Calculated properties

PBEsol run on B32 LiIn finished: cell volume = 311.5 Å³, number of formula units Z = 8